Simulation summary

Q: What does r2SCAN+rVV10 give for indium monotelluride in P63/mmc?
A: The conventional cell volume is 287.4 Å³ and the number of atoms in the cell is 8.

Q: What does DFT (PBEsol) give for IrNi5 in Cmmm?
A: The conventional cell volume (12 atoms) is 132.8 Å³.

Task: estimate the vdW-DF3-opt2 result for potassium thiogallate in I-42d.
Answer: conventional cell volume 394.2 Å³ and number of atoms in the cell 16

Task: estimate the PET-MAD-S 1.6 (machine-learned potential) result for Mo3C2 in P63/mmc.
Answer: conventional cell volume 122.1 Å³ and number of formula units Z 2

Task: estimate the PET-OMat-S (machine-learned potential) result for Co2PtPd in Cmmm.
Answer: conventional cell volume 106.9 Å³, number of atoms in the cell 8 and volume per atom 13.36 Å³

Q: What does r2SCAN meta-GGA give for Sr2Bi2ZnTi3O12 in C2?
A: The conventional cell volume is 499.2 Å³ and the number of atoms in the cell is 40.

Q: What does r2SCAN meta-GGA give for Fe5Pt in R-3m (remark: not the ground state)?
A: The conventional cell volume (hexagonal axes, 18 atoms) is 275.3 Å³ and the volume per atom is 15.29 Å³.

Q: What does rev-vdW-DF2 give for ScGeSbSe4 in R3m?
A: The conventional cell volume (hexagonal axes) is 522.5 Å³ and the number of atoms in the cell is 21.

Task: estimate the r2SCAN+rVV10 result for C24H12Br2F8N6O2 in P-1.
Answer: conventional cell volume 598.3 Å³ and number of atoms in the cell 54

Q: What does r2SCAN+rVV10 give for NaLiSc2Te4 in P-3m1?
A: The conventional cell volume (8 atoms) is 216.4 Å³.

Q: What does DFT (PBEsol) give for Ga4In in C2/m?
A: The conventional cell volume (10 atoms) is 206.5 Å³ and the volume per atom is 20.65 Å³.

Q: What does r2SCAN meta-GGA give for MnCoRhAl in F-43m?
A: The conventional cell volume (Z = 4) is 206.7 Å³ and the volume per atom is 12.92 Å³.

Task: estimate the SCAN result for erbium disilicide in P6/mmm.
Answer: conventional cell volume 54.57 Å³, number of formula units Z 1 and volume per atom 18.19 Å³

Q: What does HSE06 hybrid DFT give for Zr4CN3 in Pmmm?
A: The conventional cell volume is 97.03 Å³, the number of formula units Z is 1 and the volume per atom is 12.13 Å³.

Q: What does DFT (PBE) give for rutile GeO2 in P42/mnm?
A: The conventional cell volume is 58.38 Å³, the number of formula units Z is 2 and the volume per atom is 9.730 Å³.

Q: What does r2SCAN meta-GGA give for Mn23B6 in Fm-3m?
A: The conventional cell volume is 1305 Å³ and the number of atoms in the cell is 116.

Q: What does PET-OMAD-S (machine-learned potential) give for Ga3AsN2 in Cmc21?
A: The conventional cell volume (24 atoms) is 344.2 Å³.

Q: What does HSE06 hybrid DFT give for CuGaTeS in Cc?
A: The conventional cell volume is 367.2 Å³ and the number of atoms in the cell is 16.

Task: estimate the r2SCAN meta-GGA result for BaLa2Si2O8 in C2/c.
Answer: conventional cell volume (Z = 4) 688.5 Å³

Task: estimate the r2SCAN+rVV10 result for Cs4Fe2O5 in P321.
Answer: conventional cell volume (11 atoms) 238.4 Å³

Q: What does HSE06 hybrid DFT give for CaVSi2O6 in C2/c?
A: The conventional cell volume (Z = 4) is 454.4 Å³.

Task: estimate the MEAM (force field) result for 15R-silicon carbide in R3m.
Answer: conventional cell volume (hexagonal axes) 310.6 Å³, number of formula units Z 15 and volume per atom 10.35 Å³

Task: estimate the r2SCAN+rVV10 result for La4Bi2Te in I-42d.
Answer: conventional cell volume 927.9 Å³ and number of atoms in the cell 28

Q: What does DFT-LDA give for B3AlN2As2 in Cm?
A: The conventional cell volume (16 atoms) is 170.2 Å³.